First-principles data

* HfTi3N2 (Amm2), (010) surface: RPBE (remark: on (010), C next to Hf and Ti, O to Ti) dissociation barrier of adsorbed CO (RPBE) 0.86 eV, RPBE energy of CO fragments coadsorbed on neighboring sites -3.55 eV, E_TS for CO dissociation in RPBE -1.369 eV
* La3Ir7Ge2 (R-3m): r2SCAN ρλ product along the least favorable axis 22.4 ×10⁻¹⁶ Ω m²
* K₂Po₅ (C2/m): HSE06 computed energy band gap 0.0 eV
* Fe₂RbTe₃ (Cmcm): r²SCAN+rVV10 closest Fe–Te contact distance 2.55 Å, closest Rb–Te contact distance 3.77 Å
* MoCl₃ (P3̄1c), temp. 600 K: r²SCAN+U+rVV10 median speed of the phonons responsible for heat conduction along the easiest heat-flow direction 1.7 km/s, κ-weighted median phonon lifetime for transport along the most conductive direction 4.1 ps
* CuFe3(PO4)4 (Pm): r²SCAN+U average QTAIM charge of Cu 1.50 e, average QTAIM charge of Fe 2.03 e, average QTAIM charge of P 3.87 e, average QTAIM charge of O -1.44 e
* CuAsSe(1 0 0) surface (Pbcn): r2SCAN E_vac − E_VBM 4.5 eV
* LaHf2Ni9 (R-3m): r2SCAN magnitude of the spin contribution to the nickel magnetic moment in the presence of SOC 0.10 μ_B, net spin magnetic moment including spin–orbit interaction 0.62 μB per formula unit
* NiCr₃S₆O₂₄ (R3): r2SCAN total magnetic moment per atom 0.2 μ_B/atom
* Pt₂MgSc₂La (P3̄m1): r2SCAN width of the photon-energy range with hyperbolic dispersion 0.00 eV, avg. Im ε_inter for λ from 800 to 2500 nm 32
* zincblende MnTe: r2SCAN E_form -0.6 eV atom⁻¹; vs expt.: MnTe (P63/mmc): formation enthalpy -108.7 kJ/mol (298 K)
* HfAg₃F₉ (Cc): HSE06 computed E_g (direct) 1.24 eV, computed E_g (with SOC) 1.18 eV